Simulation summary

Crystal, Symmetry, Case, Theory, Result
Li2W4O8I3Br7, P-1, temperature: 300, Boltzmann equation in r²SCAN+rVV10, "average lattice thermal conductivity at 300 K (r2SCAN+rVV10) 2.25 W/(m·K); r2SCAN Boltzmann-equation mean phonon linewidth relative to frequency at 300 K 6.90 %; Wigner coherence term as a fraction of the total lattice thermal conductivity at 300 K (r2SCAN, Boltzmann transport) 17.00 %"
ZnGa2SiSb4, I-4, temperature: 300, Boltzmann equation in r²SCAN+rVV10, "average lattice thermal conductivity at 300 K (r2SCAN+rVV10) 23.4 W/(m·K); worst-direction phonon thermal conductivity k_ph at 300 K (Boltzmann transport, r2SCAN) 21.80 W/(m·K); ratio of largest to smallest principal lattice thermal conductivity at 300 K from the phonon Boltzmann equation at the r²SCAN level 1.11; r2SCAN Boltzmann-equation mean phonon linewidth relative to frequency at 300 K 0.54 %; Wigner coherence term as a fraction of the total lattice thermal conductivity at 300 K (r2SCAN, Boltzmann transport) 0.35 %"